Computed values

compound	symmetry	functional	result
PbSn2Cd3Au9	R3	MACE-MPA-0 (machine-learned potential)	unit cell volume (hexagonal axes) 1009 Å³; number of formula units Z 3; volume per atom 22.43 Å³
InZnHo	P63/mmc	r2SCAN meta-GGA	cell volume 132.6 Å³; number of atoms in the cell 6
Sn3CuO4	P4mm	rev-vdW-DF2	conventional cell volume 134.0 Å³; number of atoms in the cell 8
Cd2MgSe3	Cc	GGA-PBEsol	conventional cell volume (Z = 4) 660.1 Å³
K2Sb2STe2Se	P1	r2SCAN meta-GGA	unit-cell volume 292.4 Å³; number of formula units Z 1
ZnCo2V	Fm-3m	TM	unit cell volume 182.1 Å³; number of formula units Z 4
NiPd4Co5	P3m1	GGA-PBEsol	conventional cell volume 122.9 Å³; number of atoms in the cell 10
V5Nb	P-3m1	r2SCAN meta-GGA	conventional cell volume (Z = 1) 87.72 Å³